When Ag3AmF7 (Cm) is calculated with r²SCAN, the E_hull is 20 meV per atom, the atomization energy per atom is 3.79 eV/atom, the density ρ is 6.55 g/cc and the formation energy E_f calculated with spin–orbit coupling (SOC) is -2.270 eV/atom.

We ran r²SCAN+rVV10 on Cs2Rb3NpS6 (C2/m) and found that its E_hull is 138 meV per atom, its atomization energy per atom is 3.58 eV/atom, its density ρ is 3.92 g/cc and its formation energy E_f calculated with spin–orbit coupling (SOC) is -1.321 eV/atom.

When Tl2BaCdF6 (P21/c) is calculated with r²SCAN, the E_hull is 67 meV per atom, the atomization energy per atom is 3.95 eV/atom, the density ρ is 6.49 g/cc and the formation energy E_f calculated with spin–orbit coupling (SOC) is -2.656 eV/atom.

We ran r²SCAN+rVV10 on C10H8N2 (No. 14) and found that its E_hull is 323 meV per atom, its atomization energy per atom is 5.12 eV/atom and its density ρ is 1.29 g/cc.

We ran r²SCAN on the cesium vanadium oxide Cs4V2O7 (No. 12) and found that its E_hull is 0.0 meV per atom, its atomization energy per atom is 4.93 eV/atom and its density ρ is 4.36 g/cc.

We ran r²SCAN on Sc6NpO12 (R-3) and found that its E_hull is 0.0 meV per atom, its atomization energy per atom is 6.99 eV/atom, its density ρ is 5.17 g/cc and its formation energy E_f calculated with spin–orbit coupling (SOC) is -3.708 eV/atom.

When the sodium thallium aluminum oxide Na2TlAlO4 (No. 82) is calculated with r²SCAN, the E_hull is 89 meV per atom, the atomization energy per atom is 4.32 eV/atom, the density ρ is 4.96 g/cc and the formation energy E_f calculated with spin–orbit coupling (SOC) is -1.918 eV/atom.

We ran r²SCAN on the indium tin sulfide In10SnS14 (No. 6) and found that its E_hull is 25 meV per atom, its atomization energy per atom is 3.45 eV/atom, its density ρ is 4.78 g/cc and its formation energy E_f calculated with spin–orbit coupling (SOC) is -0.706 eV/atom. Experiment gives In5Sn0.5S7 (alloy, monoclinic) a density of 4.88 g/cm³ (X-ray).

We ran r²SCAN+U on F1 Fe1 Na1 O4 P1 (No. 60) and found that its E_hull is 48 meV per atom and its density ρ is 3.13 g/cc.

When the manganese vanadium bromide MnVBr4 (No. 10) is calculated with r²SCAN+U+rVV10, the E_hull is 0.0 meV per atom and the density ρ is 4.49 g/cc.

When C15H17NO2S (No. 2) is calculated with r²SCAN+rVV10, the E_hull is 164 meV per atom, the atomization energy per atom is 4.85 eV/atom and the density ρ is 1.36 g/cc.

We ran r²SCAN+U on Mg30FeSnO32 (P4/mmm) and found that its E_hull is 65 meV per atom, its density ρ is 3.82 g/cc and its formation energy E_f calculated with spin–orbit coupling (SOC) is -2.884 eV/atom.

We ran r²SCAN on the lithium barium zirconium sulfide Li2BaZrS4 (No. 121) and found that its E_hull is 66 meV per atom, its atomization energy per atom is 4.68 eV/atom and its density ρ is 3.18 g/cc.

We ran r²SCAN+rVV10 on Ag2 Mg1 P2 S6 (No. 15) and found that its E_hull is 0.0 meV per atom, its atomization energy per atom is 3.63 eV/atom and its density ρ is 3.60 g/cc.

We ran r²SCAN+U on the bismuth magnesium manganese oxide BiMg2MnO6 (No. 146) and found that its E_hull is 110 meV per atom, its density ρ is 6.14 g/cc and its formation energy E_f calculated with spin–orbit coupling (SOC) is -2.021 eV/atom.

We ran r²SCAN+rVV10 on the potassium sodium thallium bromide KNaTl2Br8 (No. 82) and found that its E_hull is 16 meV per atom, its atomization energy per atom is 2.56 eV/atom, its density ρ is 4.68 g/cc and its formation energy E_f calculated with spin–orbit coupling (SOC) is -1.004 eV/atom.

We ran r²SCAN+rVV10 on the sodium barium bismuth arsenide Na3Ba3Bi2As (No. 189) and found that its E_hull is 21 meV per atom, its atomization energy per atom is 3.01 eV/atom, its density ρ is 5.20 g/cc and its formation energy E_f calculated with spin–orbit coupling (SOC) is -0.977 eV/atom.

We ran r²SCAN on the lanthanum neptunium oxide La3NpO8 (No. 63) and found that its E_hull is 29 meV per atom, its atomization energy per atom is 6.66 eV/atom, its density ρ is 7.23 g/cc and its formation energy E_f calculated with spin–orbit coupling (SOC) is -3.452 eV/atom.

We ran r²SCAN+U on Gd3Fe4CmO12 (Pm) and found that its E_hull is 1 meV per atom, its density ρ is 8.10 g/cc, its M_tot is 0.00 μB per formula unit and its formation energy E_f calculated with spin–orbit coupling (SOC) is -2.786 eV/atom.

When the magnesium technetium nitride Mg2TcN3 (No. 2) is calculated with r²SCAN, the E_hull is 0.0 meV per atom, the atomization energy per atom is 4.72 eV/atom and the density ρ is 4.49 g/cc.

We ran r²SCAN on the lithium iridium fluoride LiIrF5 (No. 15) and found that its E_hull is 18 meV per atom, its atomization energy per atom is 3.97 eV/atom, its density ρ is 5.41 g/cc, its formation energy E_f calculated with spin–orbit coupling (SOC) is -2.122 eV/atom and its cohesive energy per atom with spin-orbit coupling (SOC) is 3.89 eV/atom.

We ran r²SCAN+rVV10 on the cesium barium iodide CsBa2I5 (No. 71) and found that its E_hull is 57 meV per atom, its atomization energy per atom is 3.54 eV/atom, its density ρ is 4.49 g/cc and its formation energy E_f calculated with spin–orbit coupling (SOC) is -1.967 eV/atom. When CsBa2I5 (P21/c) is measured, the density is 4.8 g/cm³.

When the magnesium titanium oxide MgTiO3 (No. 140) is calculated with r²SCAN, the E_hull is 271 meV per atom, the atomization energy per atom is 5.95 eV/atom and the density ρ is 3.84 g/cc. Experimentally, MgTiO3 (geikielite, R-3) has a density of 3.976 g/cm³ (single crystal, natural mineral, may contain a little Fe, specific gravity).

When C8H17BrN2 (P21) is calculated with r²SCAN+rVV10, the E_hull is 142 meV per atom, the atomization energy per atom is 4.17 eV/atom and the density ρ is 1.58 g/cc.